{"compound": "ordered Mg0.5Hg0.5GeP2", "space_group": "I-4, no. 82", "system": "bands: hse06, direction: fastest, kelvin: 300, field: 100, length: 50, height: 0.4", "method": "ensemble Monte Carlo (on r2SCAN's valleys corrected by HSE06, with an input set by hand)", "remark": "with an input chosen by hand", "electron peak velocity v_peak [10⁷ cm/s]": 1.87, "E-field to attain 90% of max. electron velocity [kV/cm]": 11, "field strength at which the electron drift velocity vd peaks [kV/cm]": 15, "electron drift velocity reduction from E_peak to 2E_peak [%]": 20, "electron drift velocity at 100 kV/cm [10⁷ cm/s]": 0.85, "electron ⟨E⟩ at 100 kV/cm [eV]": 0.675}
{"compound": "AgBe3AlTe5", "space_group": "P1", "system": "bands: hse06, direction: fastest, kelvin: 300, field: 100, length: 50", "method": "ensemble Monte Carlo (on r2SCAN's valleys corrected by HSE06)", "electron peak velocity v_peak [10⁷ cm/s]": 0.84, "E-field to attain 90% of max. electron velocity [kV/cm]": 77, "electron drift velocity reduction from E_peak to 2E_peak [%]": 8, "electron drift velocity at 100 kV/cm [10⁷ cm/s]": 0.82, "electron ⟨E⟩ at 100 kV/cm [eV]": 0.094, "mean electron velocity over the first 50 nm of travel (E = 100 kV/cm) [10⁷ cm/s]": 0.82}
{"compound": "ordered AgIn0.5Ga0.5O2", "space_group": "P-3m1, no. 164", "method": "ensemble Monte Carlo (on r2SCAN's valleys corrected by HSE06)", "remark": "still rising where the simulation ends", "electron peak velocity v_peak [10⁷ cm/s]": 2.29}